Computed values

PET-OMat-S+D3(BJ) (machine-learned potential) run on Ga₂S₅Sb₂Se (C2, no. 5) (remark: without LO-TO splitting) finished: highest zone-center phonon = 364 cm-1
PET-OMat-S (machine-learned potential) run on TaNb5 (Cmmm), on the lattice of TaMo5 (remark: without LO-TO splitting) finished: highest zone-center phonon = 250 cm-1
GGA-PBEsol run on BaO₂Zn (R3̄m, no. 166) (remark: without LO-TO splitting) finished: highest zone-center phonon = 746 cm-1
r²SCAN+rVV10 run on Ag₂BaSe₂ (Pnma, no. 62) (remark: without LO-TO splitting) finished: highest zone-center phonon = 191 cm-1
PET-OMat-S (machine-learned potential) run on B19 TiPt (Pmma), +2.25% shear strain between [100] and [010] (remark: without LO-TO splitting) finished: highest zone-center phonon = 238 cm-1
WC run on BCd₃N₃ (P4/mmm, no. 123) (remark: without LO-TO splitting) finished: highest zone-center phonon = 1668 cm-1
r²SCAN+rVV10 run on Mg2TeSe (P3m1) (remark: without LO-TO splitting) finished: highest zone-center phonon = 299 cm-1
r²SCAN+U run on CuAl2CrTi2S8 (Cm) (remark: without LO-TO splitting) finished: highest zone-center phonon = 420 cm-1